{"formula": "rhombohedral Cu5Ga", "sg": "R32", "xc": "DFT (r2SCAN)", "average Bader volume per Cu atom [Å³]": 11.8, "average Bader volume per Ga atom [Å³]": 12.6}
{"formula": "monoclinic Tl3AgU2Te6", "sg": "C2/m", "xc": "r²SCAN+rVV10", "average Bader volume per Tl atom [Å³]": 31.8, "average Bader volume per Ag atom [Å³]": 22.2, "average Bader volume per U atom [Å³]": 22.9, "average Bader volume per Te atom [Å³]": 40.0}